Simulation summary

| Crystal | Symmetry | Method | Remark | Result |
|---|---|---|---|---|
| CuBe2P2N5 | C2221 | r2SCAN meta-GGA | - | magnetic moment 0.00 μB/formula unit |
| MoF3 | R-3c | r2SCAN+U+rVV10 | - | magnetic moment 0.00 μB/formula unit |
| BaGaN | Cmcm | r2SCAN meta-GGA | - | net moment 0.00 μB/formula unit |
| Mg5TeSe4 | I4/m | r2SCAN+rVV10 | - | magnetic moment 0.00 μB per formula unit |
| rock-salt LaAs | Fm-3m | r2SCAN+rVV10 | - | magnetic moment 0.00 μB per formula unit |
| KHf2Ni2Bi2Sb | P3m1 | r2SCAN meta-GGA | - | M_tot per f.u. 0.00 μB |
| WRh3As5 | Pm | r2SCAN+rVV10 | - | net magnetic moment 0.00 μB/formula unit |
| Na3PS4 | I-42m | r2SCAN+rVV10 | - | net magnetic moment 0.00 μB per formula unit |
| Y6O8(O2) | C2/m | r2SCANh | - | net moment 0.00 μB/formula unit |
| HfTiVMoO8 | P2 | DFT (PBEsol) | another spin order may be lower | magnetic moment per formula unit 2.68 μB |
| K3NaMgTeO6 | C2 | r2SCAN meta-GGA | - | total magnetic moment 0.00 μB per formula unit |
| InS | Fm-3m | DFT (PBEsol) | - | net magnetic moment 0.00 μB per formula unit |
| Ba3Pd2PtMn3Ga3 | Cm | DFT-LDA | another spin order may be lower | net moment per formula unit 10.11 μB |
| MnW2O6 | P42/mnm | r2SCAN+U | - | total spin moment per formula unit 0.00 μB |
| NaPd3GeP | Imm2 | r2SCAN meta-GGA | - | total spin moment 0.00 μB per formula unit |
| Tb3V | P4/mmm | r2SCAN meta-GGA | 4f moments left out | M_tot per f.u. 0.00 μB |
| MnS2 | R-3m | vdW-DF-cx | other calculations of this phase find no net moment | magnetic moment per formula unit 2.71 μB |
| PbLa2Te4 | I-42d | r2SCAN meta-GGA | - | total spin moment per formula unit 0.00 μB |
| NaAsSe2 | Cc | r2SCAN meta-GGA | - | magnetic moment 0.00 μB per formula unit |
| MnCo2Pd9 | P4/mmm | HSE06 hybrid DFT | another spin order may be lower | total spin moment per formula unit 11.95 μB |
| InOF | Fddd | DFT (PBE) | - | magnetic moment 0.00 μB per formula unit |
| MnAu4Zn7 | P-1 | r2SCAN meta-GGA | - | net magnetic moment 0.00 μB per formula unit |
| Gd2Zr2O7 | Fd-3m | HSE06 hybrid DFT | - | net magnetic moment 0.00 μB per formula unit |
| CeOs4P12 | Im-3 | rVV10 | - | magnetic moment per formula unit 0.00 μB |